perovskite BaHfS3 (001), 3.5 Å film by SG4 -> E_vac − E_CBM 3.86 eV
ScZrN2 in P4/mmm by DFT (PBEsol) -> modulus of rigidity (G) 174 GPa, Young's modulus 421 GPa
orthorhombic Mg2Ga2Al3 in Cmmm, #65 by r2SCAN meta-GGA -> 4s-projected local density of states at the Fermi level per eV per gallium atom 0.079, 4p-projected local density of states at the Fermi level per eV per gallium atom 0.33, 3p-projected local density of states at the Fermi level per eV per aluminum atom 0.29
Sr2Cu4AlSi3 in P-4m2 by r2SCAN meta-GGA -> product of resistivity and electron mean free path along the least favourable axis 16.5 ×10⁻¹⁶ Ω m²
tetragonal Fr2MnI2Cl4 in I4/mmm, #139, -0.5% biaxial strain in the (001) plane by HSE06 hybrid DFT -> average volume per atom 37.7 Å³/atom
trigonal Na2BaPtH8 in P-3m1, #164 by r2SCAN meta-GGA -> theoretical minimum direct band gap 2.50 eV, theoretical fundamental gap including spin–orbit effects 1.55 eV
Zn(IO3)(OH) in Cc by r2SCAN+rVV10 -> ΔEf -0.85 eV atom⁻¹
orthorhombic Mg2GaSbN4 in Pmn21, #31, substitutional zinc on the gallium site by r2SCAN with HSE06 band edges -> (0/−1) acceptor level above the valence band 0.97 eV, (0/−1) acceptor level below the conduction band 1.67 eV